compound  space group  functional  result
K2La2Zr3O10  P21/c  DFT (r2SCAN)  unit-cell volume 514.8 Å³; number of formula units Z 2
NaLi2F3  P2/m  SevenNet-l3i5 (machine-learned potential)  unit-cell volume (Z = 2) 121.6 Å³
Nb  -  DFT (PBE)  unit-cell volume 36.27 Å³; number of atoms in the cell 2
V3MoMn4  Pmmm  DFT (PBEsol)  unit-cell volume 95.22 Å³; number of atoms in the cell 8
LaPd3Ga2  P6mm  DFT (r2SCAN)  unit-cell volume 110.3 Å³; number of atoms in the cell 6
TaNbCN  P3m1  DFT (PBE)  unit-cell volume (4 atoms) 44.97 Å³
CuAgGeS3  P1  PET-OMAD-S (machine-learned potential)  unit-cell volume (12 atoms) 235.1 Å³
Al5NP2As2  R3m  DFT (LDA)  unit-cell volume (hexagonal axes, 30 atoms) 563.1 Å³